At the r²SCAN+rVV10 level, C₁₈H₂₆Lu₂N₂O₂₀ (space group P1̄) shows an incompressibility of 18 GPa.

At the hybrid DFT (HSE06) level, the (110) facet of Cu4 Sc1 Zr3 (space group P4/mmm) (9.1 Å film) shows a work function φ of 3.6 eV.

According to r²SCAN+rVV10, C10H7F3O3 (space group P-1) has a calculated energy band gap of 3.0 eV.

According to r²SCAN shifted to the HSE06 gap, CaAlSnH (space group P3m1) has a calculated excess of the optical onset over the energy gap of 0.77 eV, a direct absorption onset at α = 10 μm⁻¹ of 1.98 eV, a direct absorption coefficient at 589 nm of 15 per μm and an ideal solar cell efficiency for a 0.5 μm thick absorber with direct absorption only of 12.7 %.

At the r²SCAN+rVV10 level, K6MnTe4 (space group P63mc) shows a heat capacity per unit mass at constant volume and 298 K of 0.336 J g⁻¹ K⁻¹.

According to r²SCAN+D3(BJ), Cd3 S6 Se2 Zn5 (space group P3m1) (remark: doubtful: it includes the strain energy of another functional's geometry) has a formation enthalpy of -0.9 eV atom⁻¹.

According to DFT (r2SCAN), Ba9 Ge4 O1 (space group I4/m) has an average electron effective mass of 0.34 m₀.

At the HSE06 + SOC level, holes in X2 phase Y₂SiO₅ shows a Seebeck coefficient (1e+18 cm⁻³ doping, 300 K) of 717 uV/K, a Seebeck coefficient (1e+19 cm⁻³ doping, 300 K) of 519 uV/K, a Seebeck coefficient (1e+20 cm⁻³ doping, 300 K) of 320 uV/K and a Seebeck coefficient (1e+21 cm⁻³ doping, 300 K) of 121 uV/K.

According to r²SCAN+rVV10, the (011) facet of Ba1 Cu1 Sc1 Te3 (space group Cmcm) (outermost layer Cu, subsurface 2 Te, from the bulk band edges) has a CBM depth below vacuum of 4.4 eV.

According to r²SCAN+U, Ce1 F4 Li1 (space group I4₁/a) has an atomic volume of 13 Å3/atom.

According to PET-OMAD-S (machine-learned potential), Sr2LuWO6 (space group C2/m) (+2.25% shear strain between [100] and [010]) (remark: without LO-TO splitting) has a highest Γ-point phonon frequency of 759 1/cm.

At the r²SCAN with HSE06 band edges level, Sn on a Ga₂AsP (001) substrate (remark: this method failed a lab check: a barrier's change between two contacts on one III–V crystal; this method failed a lab check: a barrier's change between two nitrides or other such compounds on Si or Ge) shows an E_c − E_F at the interface of 0.967 eV and an E_F − E_v at the interface of 0.840 eV.

According to DFT (r2SCAN), Li7SbO6 (space group R3) (at 300 K) has a phonon thermal conductivity along the a axis of 4.4 W/m·K, a κ_ph ∥ b of 4.4 W/m·K and a phonon thermal conductivity parallel to c of 6.0 W/m·K.

According to DFT (r2SCAN), Mn1 Nb1 Si2 Y2 (space group P4̄m2) has an absorption cross section per particle volume (C_abs/V) for a small sphere immersed in water, 400 to 700 nm of 14 μm²/μm³ and an absorption cross section per particle volume (C_abs/V) for a small sphere immersed in water, 700 to 1350 nm of 6.2 μm²/μm³.

At the r²SCAN+rVV10 with HSE06 band edges level, a lithium-on-strontium substitution (Li_Sr) in Ca3 Sr1 Te4 (space group Cmmm) (in the growth that favours it most) (remark: further charges may be stable) shows a formation energy at the VBM for charge state 0 of 1.05 eV and a formation energy at the VBM for charge state -1 of 1.21 eV.

According to DFT (r2SCAN), F1 La6 N5 (space group C2/m) has a reflectance (λ = 450 nm) of 18 %, a reflectance (λ = 550 nm) of 14 %, a reflectance (λ = 633 nm) of 7 % and a reflectance (λ = 650 nm) of 5 %.

At the r²SCAN + SOC level, NiPd4 (space group R-3m) shows a magnetocrystalline anisotropy K of 0.92 MJ/m³, a magnetocrystalline anisotropy energy of 0.41 meV per magnetic atom, a μ₀H_K of 6.4 T, a dimensionless magnetic hardness (κ) of 2.95, a theoretical maximum energy product of 26 kJ/m³ and a net spin magnetization of 0.36 T.

According to DFT (r2SCAN), SrPdPtO6 (space group P312) has a pressure coefficient of the band gap dE_g/dP of -4.7 meV/GPa, a calculated change in band gap per unit volumetric strain of 0.43 eV, a calculated direct-gap volume deformation potential a_V of -0.55 eV, a logarithmic derivative of the magnetic moment with respect to volume of 0.26 and a K of 92.1 GPa.

According to DFT (r2SCAN), the (001) surface of LaPdAuGe2 (space group P4/nmm) (ending in Pd over 2 Ge and, on the other side, ending in La over Ge) has a mean specific surface energy of 1.37 J m-2 and a mean surface stress (f_xx + f_yy)/2 (tension positive) of 0.5 N/m.

According to DFT (PBEsol), Co4 Ir3 (space group R3m) (+1% uniaxial strain along [1-100]) has an atomic volume of 12 Å3/atom.

According to DFT (r2SCAN), Ga2 Mg1 Se4 (space group P4̄2m) has a formation enthalpy of -0.9 eV atom⁻¹.

At the r²SCAN+rVV10 level, F-43m GaP(110) on P4/nmm BiOF(001) shows an ideal work of separation of 0.593 J m-2, a smallest cross-interface atomic separation of 1.99 Å and an interface dipole barrier of 1.39 eV.

According to r²SCAN+rVV10, In5I6 (space group C2/m) has a ⟨q_Bader⟩(In) of 0.67 e and a ⟨q_Bader⟩(I) of -0.56 e.

At the r²SCAN with HSE06's shift level, a-Zr₀.₃Si₀.₂₅Hf₀.₂₃Y₀.₂₂O₁.₂₄N₀.₄₃ (remark: a learned potential made the glass) shows a calculated Tauc band gap of 3.89 eV and a RI at 633 nm of 2.134.

According to hybrid DFT (HSE06), Li4 O6 Pt1 Si1 (space group C2) has a calculated smallest valence-to-conduction band separation at the same k-point of 4.57 eV, a calculated electronic band gap E_g with SOC included of 4.33 eV and a calculated direct band gap with SOC of 4.44 eV.

At the r²SCAN+rVV10 level, P-4m2 HgCdTe2(100) [zincblende (110)] on P21/c La2SiO5(010) shows an ideal work of separation of 0.70 J m-2, a smallest cross-interface atomic separation of 2.25 Å and an interface dipole barrier of 1.27 eV.

At the DFT (r2SCAN) level, MoMnP (space group P-62m) shows a partial DOS of Mo 4d states at E_F per eV and Mo atom of 0.66, a partial DOS of Mn 3d states at E_F per eV and Mn atom of 0.54 and a partial DOS of P 3p states at E_F per eV and P atom of 0.058.

At the B3LYP level, hexagonal MnPtGa (space group P6₃/mmc) shows a spin moment of manganese of 4.25 μB.

At the DFT (r2SCAN) level, Ba6 Hf1 O8 (space group Fm3̄m) (at 4 GPa) shows a lowest zone-center optical phonon frequency (negative if imaginary) of 26.99 1/cm, an ε_∞ (isotropic average) of 3.689, a directionally averaged long-wavelength refractive index of 1.921 and a n_e − n_o of 0.000.

At the hybrid DFT (HSE06) level, an oxygen-on-germanium antisite defect (O_Ge) in inverse perovskite Sr₃GeO (space group Pnma) (remark: further charges may be stable) shows a (+/0) defect level above the top of the valence band of 0.30 eV and a donor ionization energy (+/0) of 0.43 eV.

At the DFT (r2SCAN) level, Al1 C1 Ni1 Rh2 (space group P4/mmm) shows a density of electronic states g(E) within roughly 0.2 eV on either side of the Fermi level of 0.643 states/eV per atom.

At the r²SCAN+U level, Cr1 Cs2 F6 K1 (space group Fm3̄m) shows an avg. on-site spring constant k of Cs of 35 N/m, an avg. on-site spring constant k of K of 61 N/m, an avg. on-site spring constant k of Cr of 454 N/m and an avg. on-site spring constant k of F of 100 N/m.